DFT results

rock-salt MgSe (space group Fm-3m), -2.25% uniaxial strain along [111]
functional: r²SCAN
total energy per atom referenced to zero strain: 3.872 meV per atom
stress along the uniaxial loading direction (positive for tension): -2.667 GPa

MgTe (space group R-3m), -0.5% biaxial strain in the (0001) plane
functional: MACE-MPA-0+D3(BJ) (machine-learned potential)
total energy per atom referenced to zero strain: 0.403 meV per atom
average in-plane normal stress (+ tensile, − compressive): -0.408 GPa

InAlPSb (space group Pmm2), -3% biaxial strain in the (001) plane
functional: GGA-PBEsol
total energy per atom referenced to zero strain: 14.16 meV per atom
average in-plane normal stress (+ tensile, − compressive): -2.830 GPa

monoclinic AlScN$_{2}$ (space group C2/m), uniaxially strained by +2% along [100]
functional: PET-OMAD-S (machine-learned potential)
total energy per atom referenced to zero strain: 5.262 meV per atom
stress along the uniaxial loading direction (positive for tension): 8.603 GPa